r²SCAN run on LiTlO2 [I41/amd] finished: shear modulus μ = 39.0 GPa, Young's modulus E = 102 GPa, lateral contraction ratio ν = 0.30, ρ_calc = 8.46 g/cm3, bulk modulus (K) = 83.4 GPa, Ranganathan–Ostoja-Starzewski anisotropy index = 1.2
Boltzmann equation in PET-OMat, on a structure that the potential relaxed and DFT didn't run on Zn2V2O7 [C2/c], temperature: 300 finished: off-diagonal fraction κ_OD/κ_L at 300 K (phonon Boltzmann transport, MLFF) = 17.89 %, four-phonon scattering fraction for heat-carrying phonons at 300 K (BTE, MLIP) = 15.8 %, phonon MFP at 50% of cumulative κ_L at 300 K from the Boltzmann transport equation with an MLIP = 20.5 nm, MLIP lattice thermal conductivity in the a direction at 300 K from the phonon BTE = 2.81 W/m-K, κ_ph,b (300 K, MLIP + BTE) = 2.57 W/m-K, lattice thermal conductivity along the c axis at 300 K (BTE, MLIP) = 2.68 W/m-K
r2SCAN+rVV10 run on Cs5BaI8 [I-4] finished: net spin moment = 0.07 μB per atom
r²SCAN run on CaGeN2 [I-42d] finished: incompressibility = 126 GPa